{"formula": "Tl3O2", "sg": "P-3m1, No. 164", "xc": "r²SCAN+rVV10", "unit-cell volume [Å³]": 100.2, "number of atoms in the cell": 5}
{"formula": "CuMnS2", "sg": "I-42d, No. 122", "xc": "GGA-PBE", "volume of the unit cell [Å³]": 302.6, "number of formula units Z": 4}
{"formula": "FeCuSb2Te2", "sg": "Pmc21", "xc": "SOGGA", "remark": "not the ground state", "volume of the conventional unit cell [Å³]": 326.5, "number of atoms in the cell": 12, "volume per atom [Å³]": 27.21}
{"formula": "zinc germanium dinitride", "sg": "P-6m2, No. 187", "xc": "rVV10", "cell volume (Z = 1) [Å³]": 56.43}
{"formula": "ZnGeTeO6", "sg": "P312, No. 149", "xc": "HSE", "unit cell volume [Å³]": 97.47, "number of atoms in the cell": 9, "volume per atom [Å³]": 10.83}
{"formula": "WSiC2", "sg": "P63mc, No. 186", "xc": "GGA-PBE", "cell volume (Z = 2) [Å³]": 94.46, "volume per atom [Å³]": 11.81}
{"formula": "C10H13CuN3O6", "sg": "P-1, No. 2", "xc": "r²SCAN+rVV10", "unit cell volume (66 atoms) [Å³]": 580.1}
{"formula": "Ti2AlC", "sg": "R-3m", "xc": "GGA-PBEsol", "volume of the unit cell (hexagonal axes, Z = 3) [Å³]": 164.2}